Simulation summary

HSE06 with spin–orbit coupling predicts that BiAg$_{5}$Se$_{4}$ (Immm) has an undoped conductivity σ divided by scattering time τ at 300 K of 0.0022 ×10¹⁸ per Ω m s, an undoped conductivity σ divided by scattering time τ at 600 K of 0.29 ×10¹⁸ per Ω m s and an undoped conductivity σ divided by scattering time τ at 900 K of 1.8 ×10¹⁸ per Ω m s.
HISS predicts that TiCs$_{2}$F$_{4}$Cl$_{2}$ (C2/m) (pressure: 3 GPa) has a calculated E$_{g}$ (direct) of 5.549 eV.
r2SCAN predicts that URb$_{2}$B$_{2}$O$_{7}$ (C2/c) has an enthalpy of formation of -2.79 eV per atom.
r²SCAN+rVV10 gives PdGe$_{2}$Te$_{4}$ (R-3m) a N(E$_{F}$) of 0.43 per eV per atom.
r²SCAN and r²SCAN+rVV10 gives AlPSe$_{3}$S (P1) (remark: signs depend on the cell's orientation) an electronic EO coefficient r$_{52}$^el of -3.39 pm/V, an electronic EO coefficient r$_{41}$^el of -3.41 pm/V, an electronic EO coefficient r$_{63}$^el of -3.51 pm/V, an electronic EO coefficient r$_{51}$^el of 1.09 pm/V, an electronic EO coefficient r$_{11}$^el of 0.87 pm/V and an electronic EO coefficient r$_{22}$^el of 1.27 pm/V.
r²SCAN+rVV10 gives Mo(110) on BaO-ended BaTiO3(001) (cubic perovskite structure) (remark: the interface didn't stay intact; this method failed a lab check: a work of adhesion's change between two substrates) a reversible work per unit area to separate the interface into two free surfaces of 1.01 J/m2, a min(W$_{sep}$, 2γ_metal) of 1.01 J/m2 and a contact angle (CA) of 134 deg.
r2SCAN predicts that TaCu3 (P-6m2) has a wavenumber of the lowest-lying optical phonon at the Brillouin zone centre (negative if imaginary) of 70.22 cm⁻¹.
r²SCAN+rVV10 gives InZnGdSe$_{3}$ (Cmcm) a highest spin moment in any atom-centred sphere of 6.98 μB and an energy of the lowest competing magnetic order relative to the lowest altermagnetic order of -1.0 meV per magnetic atom.
r2SCAN gives Hf$_{3}$CN (R3m) a mean atomic volume of 14.4 Å³/atom.
r2SCAN predicts that NiMgO$_{2}$ (Pmmm) (uniaxial strain ε = -4.5% along [001]) has a total magnetic moment per atom of 0.00 μB/atom.
r2SCAN gives Ag3Au2Sn (Fddd) an Ag 4d partial density of states at the Fermi level per eV per Ag atom of 0.046, an Au 5d partial density of states at the Fermi level per eV per Au atom of 0.068, a Sn 5s partial density of states at the Fermi level per eV per Sn atom of 0.087 and a Sn 5p partial density of states at the Fermi level per eV per Sn atom of 0.47.
r²SCAN with HSE06 band edges predicts that a C substitutional on N (C$_{N}$) in Li$_{8}$N$_{2}$Te (I4$_{1}$md) (in the growth regime where the defect forms most readily) has a formation energy with the Fermi level at midgap of 1.98 eV.
r²SCAN with HSE06 band edges predicts that an O self-interstitial (O$_{i}$) in LuSeO$_{3}$F (P2$_{1}$/m) (in the growth regime where the defect forms most readily) has a formation energy with the Fermi level at midgap of 1.33 eV.
r2SCAN gives Hf$_{3}$Mn$_{2}$S$_{8}$ (C2/m) (at T = 300 K) a cubic force at classical thermal amplitudes (% of harmonic) of 19, a percent 4-phonon contribution to τ⁻¹ of heat-carrying phonons of 6 and a wave-like tunneling share of κ$_{L}$ in percent of 6.
r²SCAN+U shifted to the HSE06 gap predicts that PuCeLi$_{2}$Cl$_{8}$ (P2/m) has a n$_{∞}$ of 1.68, an electronic dielectric constant of 2.83, a n(589 nm) of 1.70, an optical birefringence (λ → ∞) of 0.065, an optical anisotropy Δn (589 nm) of 0.070 and a V-number of 49.
r²SCAN+rVV10 predicts that MgBr$_{6}$ (P-1) has a calculated band gap of 1.65 eV.
r2SCAN gives ZnRh$_{6}$Fe (P4/mmm) an iron electric field gradient (V$_{zz}$) of -0.23 ×10²¹ V/m², an asymmetry parameter of the electric field gradient at Fe of 0.00, a zinc electric field gradient (V$_{zz}$) of 0.42 ×10²¹ V/m², an asymmetry parameter of the electric field gradient at Zn of 0.00, a magnitude of the Zn quadrupole coupling constant of 1.23 MHz and a highest-frequency Zn NQR line of 0.369 MHz.
r2SCAN gives RhCrV$_{3}$ (C2/m) a ρλ along the worst axis of 15.3 ×10⁻¹⁶ Ω m² and a spin polarisation of the current of -10 %.
r²SCAN+D3(BJ) predicts that ZrGe2O6 (P-31m) has a wavenumber of the lowest-lying optical phonon at the Brillouin zone centre (negative if imaginary) of 182.5 cm⁻¹, an average high-frequency dielectric constant of 4.263, a static refractive index n(0) averaged over directions of 2.065 and a Δn (n$_{e}$ − n$_{o}$) of 0.003.
WC predicts that MoZr$_{4}$HfN$_{6}$ (P3m1) (remark: doubtful: it includes the strain energy of another functional's geometry) has an enthalpy of formation of -1.81 eV per atom.
r2SCAN gives Cs$_{3}$TaO$_{8}$ (I-42m) a tantalum electric field gradient (V$_{zz}$) of -26.0 ×10²¹ V/m², an asymmetry parameter of the electric field gradient at Ta of 0.00, a magnitude of the Ta quadrupole coupling constant of 1995 MHz and a highest-frequency Ta NQR line of 427 MHz.
r²SCAN+U predicts that MoNdBa$_{2}$O$_{6}$ (P-1) has a barium electric field gradient (V$_{zz}$) of -2.72 ×10²¹ V/m², an asymmetry parameter of the electric field gradient at Ba of 0.78, a magnitude of the Ba quadrupole coupling constant of 15.5 MHz, a highest-frequency Ba NQR line of 8.52 MHz, a molybdenum electric field gradient (V$_{zz}$) of 6.63 ×10²¹ V/m² and an asymmetry parameter of the electric field gradient at Mo of 0.11.
r2SCAN predicts that BeO (P42/mnm) (-3% uniaxial strain along [100], other dimensions held) has an electron band mass of 0.59 m_e.
r2SCAN gives Cr$_{2}$Sr$_{2}$OSe$_{2}$F$_{2}$ (I4/mmm) (remark: has imaginary modes; may be too low, without LO-TO splitting) a maximum phonon frequency of 551 cm⁻¹.